- Sr2OPo (space group P4/nmm), +1.5% shear strain between [001] and [110]: r²SCAN (remark: without LO-TO splitting) highest zone-center phonon 383 cm-1
- Ir8YLa3 (space group #160): r²SCAN permittivity at 633 nm (ε1) -17, permittivity at 633 nm (ε2) 31
- Hf2Ge (space group #140), [110] axis strained uniaxially by +0.5%: PET-MAD-S 1.6 (machine-learned potential) lowest optical phonon at the zone centre (negative if imaginary) 82.34 cm⁻¹
- CaGe2O5 (space group P-1), interstitial H, in the growth that favours it most: r2SCAN with HSE06 band edges formation energy with Fermi level in mid gap 0.33 eV
- MgNH (space group #175): r²SCAN mean on site force constant (Mg) 180 N/m, mean on site force constant (N) 371 N/m, mean on site force constant (H) 232 N/m
- Al2VO4 (space group P21/m): r2SCAN+U bulk modulus 214 GPa
- La4SbAsS2 (space group #10): r2SCAN+rVV10 unscreened plasma energy of free electrons 3.52 eV, least unscreened plasma energy over polarisations 3.34 eV, lowest plasmon 1.39 eV, width of clear window above plasmon 0.00 eV, sunlight absorbed by an opaque piece 62 %, daylight through a 10 nm film 56 %
- TaSi7C8 (space group #8), neutral Ta on the Si site (site 7 of 7), vs. pure elements, 32 atoms/cell: WC (remark: doubtful: it includes the strain energy of another functional's geometry) formation energy 2.78 eV
- Ca4As2S (space group I-42d): r²SCAN (remark: signs depend on the cell's orientation) ions' part of the Pockels coefficient (r63) -0.89 pm/V, ions' part of the Pockels coefficient (r41) -0.89 pm/V
- TiHf2Te6 (space group #148), free-standing 2D crystal, 2 monolayers: rVV10 (remark: doubtful: the k-mesh, or the interpolation on it, may be too coarse) density of states within about 0.2 eV of the Fermi level 0.418 states/eV per atom
- Ga2Ir2Ca (space group #139): r²SCAN interband ε2 (0.5 eV) 53, interband ε2 (0.75 eV) 27, interband ε2 (1 eV) 16, interband ε2 (1.25 eV) 16, interband ε2 (1.5 eV) 20, interband ε2 (2 eV) 28
- RuCoP (space group #62): r²SCAN volume 11.6 Å³/atom
- Sc2YTe4 (space group #63): r2SCAN+rVV10 formation energy -1.48 eV/atom
- CdPoI (space group #12): HSE calculated band gap 1.21 eV
- YCrB2O6 (space group #148): r2SCAN+U quadrupole coupling size (O) 3.91 MHz, highest NQR line (O) 1.05 MHz
- VScF6 (space group #225): r2SCAN+U electron density of states mass 7.9 m_e, effective density of conduction states at 300 K 5.6e+20 per cm³, distance to the next conduction band of its spin 1.18 eV, hole mass 17 m_e, hole density of states mass 21 m_e, effective density of valence states at 300 K 2.5e+21 per cm³